Calculated properties

Ti2Ge3Si (space group C2221), at 600 K
functional: r²SCAN
force from third-order IFCs as % of that from second-order IFCs at classical thermal displacements: 21
4ph percentage of the scattering rate of heat-carrying modes: 7
percentage of κ_lat carried by phonon coherences: 7

sodium yttrium scandium selenide (Na3Y2ScSe6) (space group C2/m), at 600 K
functional: r2SCAN+rVV10
force from third-order IFCs as % of that from second-order IFCs at classical thermal displacements: 27
4ph percentage of the scattering rate of heat-carrying modes: 18
percentage of κ_lat carried by phonon coherences: 19

Bi6MnSe10 (space group R-3m), at 300 K
functional: r2SCAN+rVV10
force from third-order IFCs as % of that from second-order IFCs at classical thermal displacements: 20
4ph percentage of the scattering rate of heat-carrying modes: 8
percentage of κ_lat carried by phonon coherences: 17

AlGeTe3 (space group P-31m), at 600 K
functional: r2SCAN+rVV10
force from third-order IFCs as % of that from second-order IFCs at classical thermal displacements: 26
4ph percentage of the scattering rate of heat-carrying modes: 10
percentage of κ_lat carried by phonon coherences: 9

cesium manganese telluride (Cs2Mn3Te4) (space group Ibam), at 300 K
functional: r2SCAN+rVV10
force from third-order IFCs as % of that from second-order IFCs at classical thermal displacements: 25
4ph percentage of the scattering rate of heat-carrying modes: 14
percentage of κ_lat carried by phonon coherences: 10

cesium iron selenide (CsFe2Se3) (space group Cmcm), at 300 K
functional: r2SCAN+rVV10
force from third-order IFCs as % of that from second-order IFCs at classical thermal displacements: 21
4ph percentage of the scattering rate of heat-carrying modes: 16
percentage of κ_lat carried by phonon coherences: 6

barium calcium copper oxide (BaCaCuO3) (space group C2/m), at 600 K
functional: r²SCAN
force from third-order IFCs as % of that from second-order IFCs at classical thermal displacements: 25
4ph percentage of the scattering rate of heat-carrying modes: 10
percentage of κ_lat carried by phonon coherences: 21

strontium gallium aluminum selenide (Sr2GaAlSe5) (space group Cmc21), at 300 K
functional: r2SCAN+rVV10
force from third-order IFCs as % of that from second-order IFCs at classical thermal displacements: 19
4ph percentage of the scattering rate of heat-carrying modes: 11
percentage of κ_lat carried by phonon coherences: 19